Calculated properties

crystal & symmetry & functional & result \\
\hline
PbGe & R$\bar{3}$m & PET-MAD-S 1.6 (machine-learned potential) & conventional cell volume (hexagonal axes, 12 atoms) 348.2 Å³ \\
Y$_2$Ni$_2$AlGa$_3$ & Cm & r2SCAN+rVV10 & volume of the conventional unit cell (16 atoms) 273.6 Å³ \\
Al$_3$PSe$_3$ & Pc & r²SCAN & cell volume 331.5 Å³; number of formula units Z 2 \\
CsRbO6Cl2 & R3m & MACE-MPA-0 (machine-learned potential) & unit cell volume (hexagonal axes) 631.0 Å³; number of atoms in the cell 30 \\
Ga$_5$P$_2$AsSb$_2$ & Imm2 & r²SCAN & cell volume V 480.1 Å³; number of formula units Z 2 \\
lithium arsenide (Li$_3$As) & P6$_3$/mmc & revPBE+D3(BJ) & conventional cell volume (8 atoms) 112.2 Å³; volume per atom 14.02 Å³ \\
GdCrS$_3$ & Pnma & GGA-PBE & cell volume V (Z = 4) 366.0 Å³; volume per atom 18.30 Å³ \\
CuAl$_5$S$_8$ thiospinel & - & r²SCAN & unit cell volume 986.7 Å³; number of atoms in the cell 56 \\
Nb$_2$VMn$_5$B$_2$ & P4/mbm & r²SCAN & cell volume (20 atoms) 235.6 Å³ \\
Cs$_2$HgO$_2$ & I4/mmm & r2SCAN+rVV10 & unit-cell volume (10 atoms) 274.0 Å³; volume per atom 27.40 Å³ \\
L21 Cu$_2$HfAl & - & r²SCAN & volume of the unit cell (Z = 4) 233.8 Å³; volume per atom 14.61 Å³ \\
Pt7AuO16 & C2/m & HSE06 & cell volume V (Z = 2) 512.2 Å³ \\
Nb2Cu & P21/m & PET-MAD-S 1.6 (machine-learned potential) & cell volume V 95.66 Å³; number of atoms in the cell 6 \\
Bi$_3$AsO$_4$F$_4$ & P1 & HSE06+D3(BJ) & unit cell volume 201.8 Å³; number of atoms in the cell 12 \\
Sr$_2$RhCoN & P4/mmm & MACE-MPA-0 (machine-learned potential) & cell volume 109.4 Å³; number of atoms in the cell 5; volume per atom 21.89 Å³ \\
Si4Ge3C & P-43m & PET-MAD-S 1.6 (machine-learned potential) & unit cell volume 143.8 Å³; number of formula units Z 1 \\